DFT results

1. Mg6ZnO7 in Immm: r²SCAN cell parameter a 2.976 Å, lattice parameter b 4.205 Å, unit-cell parameter c 20.83 Å, mass per unit volume 4.117 g/cm^3, average nearest-neighbour interatomic distance 2.096 Å